First-principles data

Task: estimate the DFT-r2SCAN result for Ga3Rh5O12 (R3, no. 146).
Answer: energy of formation -1.32 eV per atom

Q: What does DFT-HSE06 give for marcasite-type RuP2 (Pnnm, no. 58)?
A: The energy of formation is -0.82 eV per atom.

Q: What does r2SCAN+rVV10 give for Th5GeSb4 (I4/m, no. 87)?
A: The energy of formation is -1.06 eV per atom.

Task: estimate the DFT-r2SCAN result for BaPdGaSn (R3m, no. 160).
Answer: energy of formation -0.68 eV per atom

Q: What does r2SCAN+rVV10 give for CaFe4B4 (P42/n, no. 86)?
A: The energy of formation is -0.26 eV per atom.

Q: What does WC give for Ti8Ru3Ag (P4/mmm, no. 123)?
A: The energy of formation is -0.42 eV per atom.

Q: What does PET-OMAD-S (machine-learned potential) give for W2MoRu (Fm-3m, no. 225)?
A: The energy of formation is 0.16 eV per atom.

Q: What does DFT-r2SCAN give for Mn2CrGeSe6 (R3, no. 146)?
A: The energy of formation is -0.59 eV per atom.

Q: What does DFT-r2SCAN give for Sr2HfH8 (C2/m, no. 12)?
A: The energy of formation is -0.31 eV per atom.

Q: What does DFT-r2SCAN give for Mn5FeGe3 (P63/mcm)?
A: The energy of formation is -0.10 eV per atom.

Q: What does DFT-PBEsol give for Pb2MnO4 (P-421c)?
A: The energy of formation is -1.42 eV per atom.

Q: What does DFT-r2SCAN give for Ca3Rh2Au (P4/mmm)?
A: The energy of formation is -0.47 eV per atom.